First-principles data

DFT (r2SCAN) predicts that the strontium gadolinium oxide SrGd2O4 (space group Pnma) has a density of 7.31 g/cc, an energy above the convex hull of competing phases of -1 meV atom⁻¹ and a cohesive energy of 6.54 eV atom⁻¹.
r²SCAN+rVV10 predicts that CoBi3 intermetallic (space group P-3) has a density of 9.75 g/cc, an energy above the convex hull of competing phases of 132 meV atom⁻¹, a cohesive energy of 3.03 eV atom⁻¹ and a Fermi-level density of states of 0.51 per eV per atom.